r2SCAN run on Co4FeHf5 [#123] finished: modulus of the Hf atomic spin moment with SO coupling = 0.22 μ_B, modulus of the Fe atomic spin moment with SO coupling = 1.32 μ_B, modulus of the Co atomic spin moment with SO coupling = 1.39 μ_B, total spin magnetization with SOC = 4.20 μB per formula unit